DFT results

According to DFT-r2SCAN, a randomly mixed alloy of Al₀.₇₄₆Co₀.₂₅₄ in Fm3̄m (remark: The cell didn't keep the structure that is given, since its atoms moved up to 2.0 Å from their sites and it was strained by 9%, so its values are those of a distorted form) has an E_form of -0.2 eV atom⁻¹.
At the mTASK level, As₂SSe₂ in C2/m (at 0.5 GPa) shows an electron effective mass m* of 0.19 m_0.
According to DFT-r2SCAN, Zn₄MgSe₂Te₃ in R3m has a volume per atom of 27 Å^3/atom.
At the DFT-r2SCAN level, Ga₂LiKFr₄F₁₂ in R3̄m shows an average QTAIM atomic volume of Fr of 37.5 Å^3, an average QTAIM atomic volume of K of 18.4 Å^3, an average QTAIM atomic volume of Li of 2.9 Å^3, an average QTAIM atomic volume of Ga of 6.5 Å^3 and an average QTAIM atomic volume of F of 15.1 Å^3.
According to r2SCAN+rVV10, a TiAl(101) coating on Zr-terminated 211 MAX-structured Zr₂SnC(0001) has a separation between the metal and substrate slabs of 2.58 Å.
According to r2SCAN+rVV10 with HSE06 band edges, a vacant indium site in In₂SrS₄ in Fddd (Wyckoff position 32h (0.09, 0, 0.95)) (remark: further charges may be stable) has a ZPL position for electron capture by a center of charge -2 of 1.10 eV, an E_rel (e⁻ capture at q = -2) of 0.51 eV, an average phonon energy for electron capture in charge state -2 of 22 meV, a lower-bound estimate of the Huang–Rhys parameter S for electron trapping in charge state -2 of 23.4, a classical barrier for nonradiative electron capture in the -2 charge state of 0.17 eV and an Eem (radiative e⁻ capture, initial charge -2) of 0.59 eV.
According to DFT-r2SCAN, the (100) facet of Ta₃Sb in Pm3̄n (a half-occupied layer of Ta termination above Ta₂Sb) has an outward shift δz of outer Ta atoms with respect to mid-slab of -0.18 Å.
At the DFT-r2SCAN level, CuPtPdSc in F4̄3m shows an average net Bader charge per Sc atom of 1.67 e, an average net Bader charge per Pd atom of -0.60 e, an average net Bader charge per Pt atom of -1.19 e and an average net Bader charge per Cu atom of 0.12 e.
According to DFT-HSE06, nitrogen on the phosphorus site next to nitrogen on the phosphorus site in zinc-blende GaP (remark: at or just beyond a band edge in HSE06) has a charge-state transition level (−/2−) referenced to the VBM of 2.23 eV and a charge-state transition level (−/2−) under the CBM of 0.01 eV.
According to r2SCAN+U, TlCr2HfO8 in P2/c has a net spin moment of 0.1 μ_B/atom.
According to PET-MAD-S 1.6 (machine-learned potential), Sn₂AgSb in R3̄m has a volume per atom of 26 Å^3/atom.
According to DFT-PBEsol, HfRuRhGa in F-43m (+4.5% biaxial strain in the (001) plane) has a lowest optical phonon frequency at Γ (imaginary shown as negative) of 141.8 cm^-1.
According to DFT-r2SCAN, Ti₂S in P6₃/mmc (keeping the Hf₂S lattice) has a computed bandgap of 0.0 eV. As measured, unstrained Ti2S (Pnnm) has a band gap of 0 eV (metallic, no gap).
At the DFT-r2SCAN level, Ga₆SbAs₅ in P31m shows an electron effective mass m* of 0.06 m_0.
At the DFT-r2SCAN level, PtScSr in P4/nmm shows a bandwidth of hyperbolic dispersion of 0.00 eV and a mean imaginary part of the interband dielectric function from 800 to 2500 nm of 21.
According to DFT (LDA), SnNa₂F₆ in P3̄1m (remark: doubtful: it includes the strain energy of another functional's geometry) has an E_form of -2.8 eV atom⁻¹.